Calculated properties

Zn$_{3}$InSb$_{3}$ [R$\bar{3}$, rhombohedral]
functional: r²SCAN+rVV10
density of states at the Fermi energy: 0.31 per eV per atom